Ni3(AsO4)2 [R-3m] by r²SCAN+U -> volume of the conventional unit cell (hexagonal axes, 39 atoms) 407.9 Å³, volume per atom 10.46 Å³